{"compound": "(10-13) hexagonal MgHfTaN₃ surface", "space_group": "#187", "method": "r2SCAN meta-GGA", "E_surf [J/m^2]": 1.98}
{"compound": "tetragonal Ta₄Ni₄Ir₅", "space_group": "#87", "method": "r2SCAN meta-GGA", "minimum Ta–Ni interatomic distance [Å]": 2.53, "minimum Ta–Ir interatomic distance [Å]": 2.62}
{"compound": "beta-aluminium fluoride", "system": "T/K = 600", "method": "r2SCAN meta-GGA", "κ_ph ∥ a [W/m-K]": 5.4, "κ_L along b [W/m-K]": 4.9, "c-axis lattice thermal conductivity [W/m-K]": 7.1}
{"compound": "orthorhombic (HNO₃)(XeF₂)", "space_group": "#62", "method": "r2SCAN+rVV10 shifted to the HSE06 gap", "zero-frequency electronic refractive index": 1.67, "optical permittivity ε_opt": 2.78, "n(589 nm)": 1.69, "Δn(λ → ∞)": 0.358, "refractive-index anisotropy at 589 nm": 0.384, "Abbe no.": 36}
{"compound": "tetragonal Sr₂Mn₂OSe₂F₂", "space_group": "#139", "method": "r2SCAN meta-GGA", "remark": "without LO-TO splitting", "highest-frequency Γ mode without LO–TO splitting [cm⁻¹]": 433}
{"compound": "tetragonal Sc₂FeRh", "space_group": "#123", "method": "r2SCAN + SOC", "orbital moment of Sc for c-axis magnetisation [Bohr magnetons]": -0.002, "orbital moment of Rh for c-axis magnetisation [Bohr magnetons]": -0.001, "orbital magnetic moment of scandium with spins along the a axis [Bohr magnetons]": -0.002, "orbital magnetic moment of rhodium with spins along the a axis [Bohr magnetons]": 0.010}
{"compound": "HZO", "space_group": "#7", "system": "Y(Zr)–F(O) pair, ordered alloy", "method": "HSE06 hybrid DFT", "binding energy E_b for E_F = E_v + E_g/2 (energy released on pairing) [eV]": 0.40, "binding energy E_b for neutral pair from neutral constituents (energy released on pairing) [eV]": 5.07}
{"compound": "orthorhombic Pd₃PtZn₄", "space_group": "#47", "method": "r2SCAN meta-GGA", "Pd 4d PDOS at E_F (states/eV/Pd atom)": 0.17, "Pt 5d PDOS at E_F (states/eV/Pt atom)": 0.22, "Zn 3d PDOS at E_F (states/eV/Zn atom)": 0.007}
{"compound": "hexagonal BaReO₃", "space_group": "#194", "method": "HSE06 hybrid DFT", "enthalpy of formation [eV per atom]": -2.14}
{"compound": "AgPb2PaS5", "space_group": "Cmc21", "method": "r2SCAN shifted to the HSE06 gap + SOC", "zero-frequency electronic refractive index": 2.87, "optical permittivity ε_opt": 8.25, "n(589 nm)": 3.30, "Δn(λ → ∞)": 0.243, "refractive-index anisotropy at 589 nm": 0.352, "direct absorption edge (α = 1 μm⁻¹) [eV]": 2.15}
{"compound": "Ag5Zn5Ga2", "space_group": "C2/m", "method": "r2SCAN meta-GGA", "reflectance at 450 nm [%]": 76, "reflectance at 550 nm [%]": 79, "reflectance at 633 nm [%]": 80, "reflectance at 650 nm [%]": 80}
{"compound": "monoclinic PrNb₃O₉", "space_group": "#14", "method": "HSE06 hybrid DFT", "remark": "4f levels left out", "calculated E_gap [eV]": 4.47}
{"compound": "CoTa2S6", "space_group": "C2/m", "method": "r2SCAN+rVV10", "single-crystal elastic constant C11 [GPa]": 39.6, "single-crystal elastic constant C12 [GPa]": 11.1, "single-crystal elastic constant C13 [GPa]": 19.1, "single-crystal elastic constant C22 [GPa]": 214, "single-crystal elastic constant C23 [GPa]": 29.8, "single-crystal elastic constant C33 [GPa]": 183}
{"compound": "rhombohedral AgAsSe₂", "space_group": "#148", "method": "r2SCAN+rVV10 with the gap of HSE06, with independent particles", "largest principal refractive index at 1550 nm": 3.36}
{"compound": "monoclinic cesium fluorosulfate", "space_group": "#14", "method": "r2SCAN meta-GGA", "average Bader charge of Cs [e]": 0.94, "average Bader charge of S [e]": 4.02, "average Bader charge of O [e]": -1.41, "average Bader charge of F [e]": -0.73}
{"compound": "tetragonal KCsLi₂S₂", "space_group": "#99", "method": "DFT (PBEsol)", "min. optical phonon freq. at Γ (imag. as negative) [cm⁻¹]": 76.56, "lattice thermal conductivity at 300 K, averaged over x, y and z [W/m-K]": 1.891, "lattice thermal conductivity perpendicular to the c axis at 300 K [W/m-K]": 2.417, "κ_L along the c axis at 300 K [W/m-K]": 0.839, "isotopically pure lattice thermal conductivity κ_pure at 300 K, averaged over x, y and z [W/m-K]": 1.902, "average high-frequency dielectric constant": 4.015}